formula & space group & theory & result \\
\hline
YRhInAl4 & P4/mmm & r2SCAN & shear modulus 64.6 GPa; Young's modulus 159 GPa; Poisson ratio 0.23; density 5.22 g/cm³; hydrostatic bulk modulus 98.0 GPa; universal anisotropy index 0.09 \\
tetragonal dimolybdenum boride & No. 140 & r2SCAN & shear modulus 159 GPa; Young's modulus 406 GPa \\
cubic LiPt$_2$ & No. 227 & r2SCAN & shear modulus 74.9 GPa; Young's modulus 193 GPa; Poisson ratio 0.29; density 13.1 g/cm³; hydrostatic bulk modulus 150 GPa; universal anisotropy index 0.62 \\
quadruple perovskite Cu$_3$CdFe$_4$O$_{12}$ & - & r2SCAN+U & shear modulus 86.7 GPa; Young's modulus 228 GPa; Poisson ratio 0.31; density 6.03 g/cm³; hydrostatic bulk modulus 204 GPa; universal anisotropy index 0.00 \\